DFT results

At the hybrid DFT (HSE06) level, IrNa₄O₄ [I4/m] shows an ε_∞ of 3.52, an optical refractive index of 1.87, a birefringence Δn of 0.328, a below-bandgap Fresnel reflectance of 0.093 and an α_el of 12.9 Å³ per formula unit. According to DFT (r2SCAN), PdSr₂TeO₆ [C2/m] has an ε_∞ of 4.50, an ε_ion of 7.13, an optical refractive index of 2.12, a birefringence Δn of 0.245, a below-bandgap Fresnel reflectance of 0.129 and an α_el of 17.8 Å³ per formula unit.